DFT results

When a (0001) slab of LiAgSc2O4 in P-3m1 (against: InP) is calculated with band alignment (HSE06, as a correction to r2SCAN), the barrier for electrons from InP by HSE06 is 3.85 eV, the barrier for holes from InP by HSE06 is -1.00 eV and the limiting barrier from InP by HSE06 is -1.00 eV.